crystal; space group; method; result
rhombohedral CaTl2O2; R-3m; r²SCAN+rVV10; volume of the unit cell (hexagonal axes, Z = 3) 283.6 Å³
Ga3AsSe3; Cm; r²SCAN+rVV10; "unit cell volume (Z = 2) 337.3 Å³; volume per atom 24.09 Å³"
orthorhombic Ni3Co4Pt; Pmm2; SevenNet-0 (machine-learned potential); unit cell volume (Z = 1) 92.69 Å³
monoclinic Al2PdAgTa2; C2/m; SevenNet-l3i5 (machine-learned potential); "unit cell volume (Z = 2) 196.3 Å³; volume per atom 16.36 Å³"
orthorhombic TlKTe; Pnma; r²SCAN+rVV10; "cell volume 442.3 Å³; number of atoms in the cell 12"
tetragonal GaPd5Zr; P4/mmm; r²SCAN; "cell volume V 112.7 Å³; number of atoms in the cell 7; volume per atom 16.10 Å³"
rock-salt tin arsenide; Fm-3m; GGA-PBEsol; volume of the conventional unit cell (8 atoms) 186.7 Å³
rhombohedral ZnCuPtSr; R3m; HSE; "volume of the conventional unit cell (hexagonal axes) 263.3 Å³; number of atoms in the cell 12; volume per atom 21.94 Å³"